{"compound": "Sr₂RuAgN", "space_group": "P4/mmm, #123", "method": "r²SCAN", "lightness in the CIE L*a*b* color space": 75, "CIELAB a*": 1, "CIELAB b*": -1, "CIELAB chroma C*": 2}
{"compound": "Cs₃PtP₂", "space_group": "C2/c, #15", "method": "r2SCAN+rVV10", "lightness in the CIE L*a*b* color space": 60, "CIELAB a*": -3, "CIELAB b*": 9, "CIELAB chroma C*": 9}
{"compound": "YScGa₆", "space_group": "P-6m2, #187", "method": "r²SCAN", "lightness in the CIE L*a*b* color space": 85, "CIELAB a*": -2, "CIELAB b*": 2, "CIELAB chroma C*": 3}
{"compound": "Ba₂SrCaAu", "space_group": "P4/mmm, #123", "method": "r²SCAN", "lightness in the CIE L*a*b* color space": 81, "CIELAB a*": 5, "CIELAB b*": 7, "CIELAB chroma C*": 9}
{"compound": "AuSn₄Sb₂", "space_group": "C2/m, #12", "method": "r2SCAN+rVV10", "lightness in the CIE L*a*b* color space": 82, "CIELAB a*": 2, "CIELAB b*": 1, "CIELAB chroma C*": 2}
{"compound": "ZrNb₂Mo", "space_group": "P4/mmm, #123", "method": "r²SCAN", "lightness in the CIE L*a*b* color space": 82, "CIELAB a*": 3, "CIELAB b*": 1, "CIELAB chroma C*": 3}
{"compound": "MgCu₅", "space_group": "R32, #155", "method": "r²SCAN", "lightness in the CIE L*a*b* color space": 87, "CIELAB a*": 3, "CIELAB b*": 6, "CIELAB chroma C*": 7}
{"compound": "Sr₂Pd₂Cu₁₅", "space_group": "R-3m, #166", "method": "r²SCAN", "lightness in the CIE L*a*b* color space": 81, "CIELAB a*": 2, "CIELAB b*": 4, "CIELAB chroma C*": 4}
{"compound": "Y₄GaAsS₂", "space_group": "P2/m, #10", "method": "r²SCAN", "lightness in the CIE L*a*b* color space": 65, "CIELAB a*": 1, "CIELAB b*": 4, "CIELAB chroma C*": 4}
{"compound": "Sr₂RhIr₃Ga₄", "space_group": "P-4m2, #115", "method": "r²SCAN", "lightness in the CIE L*a*b* color space": 81, "CIELAB a*": -1, "CIELAB b*": 2, "CIELAB chroma C*": 2}
{"compound": "KCrBrCl₂", "space_group": "P4/mmm, #123", "method": "r2SCAN+U+rVV10", "lightness in the CIE L*a*b* color space": 15, "CIELAB a*": 0.00, "CIELAB b*": -18, "CIELAB chroma C*": 18}
{"compound": "Y4IrSn3", "space_group": "Pmm2", "method": "r²SCAN", "lightness in the CIE L*a*b* color space": 71, "CIELAB a*": 3, "CIELAB b*": 0.00, "CIELAB chroma C*": 3}